First-principles data

orthorhombic AgMgCa (Pnma, no. 62) / r²SCAN / K0: 42 GPa